Simulation summary

monoclinic TiV4C4 (C2/m), spin-orbit: if heavy
functional: linear response in r2SCAN
r2SCAN electron-phonon coupling constant λ including any spin-orbit correction: 0.30